Simulation summary

[r2SCAN+rVV10, harmonic] Ba2SnS4 (P21/c): upper edge divided by lower edge of the lowest-frequency gap in the r2SCAN phonon spectrum (set to 1 without a gap) = 1.04, zero-point energy EZP from r2SCAN phonons = 30.5 meV atom⁻¹, lattice vibrational entropy (r2SCAN, T = 298 K) = 260.4 J/(mol K)
[DFT-r2SCAN] ScRuPtAl (F-43m): E_hull = 10 meV atom⁻¹, E_coh = 5.93 eV/atom, N(EF) = 0.08 per eV per atom, unrenormalised electronic heat capacity coefficient = 0.76 mJ/(mol K²), density = 10.13 g/cm3, formation energy E_f calculated with spin–orbit coupling (SOC) = -1.023 eV/atom
[DFT-r2SCAN] Au10In3: relative volume change upon formation from the pure elements = -6.59 %, formation energy relative to the pure elements = -165 kJ/mol, energy relative to the lowest-energy decomposition products = -1.6 kJ/mol, E = 48.6 GPa, inverse volume compressibility = 131 GPa, shear modulus (μ) = 17 GPa
[DFT-r2SCAN] La2RuPd3As4 (P-4m2): E_hull = 88 meV atom⁻¹, E_coh = 4.71 eV/atom, N(EF) = 0.31 per eV per atom, unrenormalised electronic heat capacity coefficient = 7.3 mJ/(mol K²), density = 8.55 g/cm3
[DFT-r2SCAN] MgAg3 (I4/mmm): E_hull = 0.0 meV atom⁻¹, E_coh = 2.71 eV/atom, N(EF) = 0.27 per eV per atom, unrenormalised electronic heat capacity coefficient = 2.56 mJ/(mol K²), density = 8.28 g/cm3
[r2SCAN+rVV10, quasi-harmonic to first order, at constant pressure, with the electrons' part, if any] Sc3InO (Pm-3m): Cp(300 K) from r2SCAN = 116.0 J/(mol K)
[r2SCAN+U] monophosphate tungsten bronze W7O17(PO4)2: E_hull = 0.0 meV atom⁻¹, N(EF) = 0.06 per eV per atom, unrenormalised electronic heat capacity coefficient = 4.8 mJ/(mol K²), density = 6.21 g/cm3, density of states at the Fermi level with spin-orbit coupling = 0.08 per eV per atom
[DFT-r2SCAN] Sr2RuZn6 (P-3m1): E_hull = 91 meV atom⁻¹, E_coh = 2.21 eV/atom, N(EF) = 0.48 per eV per atom, unrenormalised electronic heat capacity coefficient = 10.26 mJ/(mol K²), density = 6.21 g/cm3
[DFT-r2SCAN] L21 ScNi2Al: CV at 50 K = 19.6 J/(mol K), CV at 100 K = 53.2 J/(mol K), CV at 200 K = 82.4 J/(mol K), CV at 298 K = 91.2 J/(mol K), CV at 600 K = 97.6 J/(mol K), CV at 1000 K = 98.8 J/(mol K)
[r2SCAN, quasi-harmonic to first order, at constant pressure, with the electrons' part, if any] Li4PbO4 (Cmcm): Cp(300 K) from r2SCAN = 171.0 J/(mol K)
[PBEsol+DMFT] Ni2BiS (Pmma), free-standing 2D crystal, 2 monolayers: electronic heat capacity coefficient = 7.104 mJ/(mol K²)
[DFT-r2SCAN] Ag5OF4 (I4/m): E_hull = 41 meV atom⁻¹, E_coh = 2.99 eV/atom, N(EF) = 0.45 per eV per atom, unrenormalised electronic heat capacity coefficient = 10.6 mJ/(mol K²), density = 7.41 g/cm3